{"formula": "tetragonal Ga3PtCe", "sg": "I4mm", "xc": "DFT (r2SCAN)", "magnetic moment per formula unit [μB]": 0.00}
{"formula": "B1 magnesium monosulfide", "xc": "DFT (r2SCAN)", "magnetic moment per formula unit [μB]": 0.00}
{"formula": "monoclinic RuCdBa2O6", "sg": "C2/m", "xc": "DFT (r2SCAN)", "magnetic moment per formula unit [μB]": 2.0}
{"formula": "CdMnTe2", "sg": "I-42d", "xc": "RPBE", "magnetic moment per formula unit [μB]": 0.00}
{"formula": "Mg3Pt6CoNi2", "sg": "C2/m", "xc": "hybrid DFT (HSE06)", "remark": "another spin order may be lower", "magnetic moment per formula unit [μB]": 5.46}
{"formula": "tetragonal Zn2CoSc3", "sg": "P4/mmm", "xc": "DFT (r2SCAN)", "magnetic moment per formula unit [μB]": 0.44}
{"formula": "trigonal Al2Co", "sg": "P-3m1", "xc": "DFT-PBE", "magnetic moment per formula unit [μB]": 0.44}
{"formula": "orthorhombic Zr2As2O9", "sg": "Cmcm", "xc": "DFT (r2SCAN)", "magnetic moment per formula unit [μB]": 0.00}
{"formula": "tetragonal Ta3Am2FrO10", "sg": "P4/mmm", "xc": "DFT (r2SCAN)", "magnetic moment per formula unit [μB]": 0.00}
{"formula": "orthorhombic RhMn2Ti", "sg": "Cmcm", "xc": "DFT (r2SCAN)", "magnetic moment per formula unit [μB]": 0.00}
{"formula": "YSb15O24", "sg": "Pm", "xc": "DFT (r2SCAN)", "magnetic moment per formula unit [μB]": 0.00}
{"formula": "cubic Cs2SbBr6", "sg": "Fm-3m", "xc": "r2SCAN+rVV10", "magnetic moment per formula unit [μB]": 0.00}
{"formula": "tetragonal FeHf2C2", "sg": "I4/mmm", "xc": "DFT (r2SCAN)", "remark": "the magnetic order is undecided", "magnetic moment per formula unit [μB]": 2.23}
{"formula": "MnPtSe4", "sg": "P-1", "xc": "PBEsol+SOC", "magnetic moment per formula unit [μB]": 0.00}
{"formula": "monoclinic WCoMg2O6", "sg": "C2/m", "xc": "r2SCAN+U", "magnetic moment per formula unit [μB]": 0.00}
{"formula": "triclinic Zn2LiCsBr6", "sg": "P1", "xc": "r2SCAN+rVV10", "magnetic moment per formula unit [μB]": 0.00}
{"formula": "tetragonal NiFe2B2", "sg": "P4/mbm", "xc": "hybrid DFT (HSE06)", "magnetic moment per formula unit [μB]": 5.6}
{"formula": "monoclinic GaSc2O4", "sg": "C2/c", "xc": "DFT (r2SCAN)", "magnetic moment per formula unit [μB]": 0.00}
{"formula": "Cs3In2I7", "sg": "I4/mmm", "xc": "r2SCAN+rVV10", "magnetic moment per formula unit [μB]": 0.00}
{"formula": "orthorhombic TiHf2O6", "sg": "Pbcn", "xc": "DFT (r2SCAN)", "magnetic moment per formula unit [μB]": 0.00}
{"formula": "A-site-ordered perovskite Fe4Cu3EuO12", "xc": "r2SCAN+U", "magnetic moment per formula unit [μB]": 0.00}
{"formula": "orthorhombic Fe2YSiC", "sg": "Cmcm", "xc": "r2SCAN+rVV10", "magnetic moment per formula unit [μB]": 0.00}
{"formula": "tetragonal AgLiI2", "sg": "P4/mmm", "xc": "DFT (r2SCAN)", "magnetic moment per formula unit [μB]": 0.00}
{"formula": "orthorhombic Al2Ga11Cr2Nb3", "sg": "Cmmm", "xc": "DFT-PBE", "magnetic moment per formula unit [μB]": 0.00}
{"formula": "cubic Sn2Co6B", "sg": "Fm-3m", "xc": "DFT (r2SCAN)", "magnetic moment per formula unit [μB]": 0.00}
{"formula": "trigonal MoVSSe3", "sg": "P3m1", "xc": "DFT-PBE", "remark": "another spin order may be lower", "magnetic moment per formula unit [μB]": 0.90}
{"formula": "tetragonal TcZn2CdMg12Te16", "sg": "I-42m", "xc": "r2SCAN+rVV10", "remark": "the magnetic order is undecided", "magnetic moment per formula unit [μB]": 5.00}
{"formula": "tetragonal PtMg2", "sg": "I4/mcm", "xc": "DFT (r2SCAN)", "magnetic moment per formula unit [μB]": 0.00}
{"formula": "pyrite-type tin(IV) oxide", "sg": "Pa-3", "xc": "hybrid DFT (HSE06)", "magnetic moment per formula unit [μB]": 0.00}
{"formula": "triclinic Sc2NiSbO6", "sg": "P1", "xc": "r2SCAN+U+rVV10", "magnetic moment per formula unit [μB]": 0.00}
{"formula": "tetragonal Al2RhV2", "sg": "I4/mmm", "xc": "DFT (r2SCAN)", "magnetic moment per formula unit [μB]": 0.00}
{"formula": "orthorhombic Ni3Rh4Pt", "sg": "Pmm2", "xc": "DFT-PBEsol", "remark": "another spin order may be lower", "magnetic moment per formula unit [μB]": 2.58}